{"compound": "Mg6Ag2Ga", "space_group": "Immm", "method": "DFT-r2SCAN", "bare intraband plasma frequency ħω_p [eV]": 5.10, "smallest principal value of unscreened ħω_p [eV]": 4.66, "lowest plasmon energy [eV]": 10.37, "Q_LSP (−ε′/ε″) at 633 nm": 1.6, "total solar absorptance of an opaque surface [%]": 17, "visible light transmittance of a 10 nm film [%]": 20}
{"compound": "Ca3Ni2Si4", "space_group": "C2/m", "method": "DFT-r2SCAN", "bare intraband plasma frequency ħω_p [eV]": 4.01, "smallest principal value of unscreened ħω_p [eV]": 1.35, "lowest plasmon energy [eV]": 14.01, "Q_LSP (−ε′/ε″) at 633 nm": 0.08, "total solar absorptance of an opaque surface [%]": 49}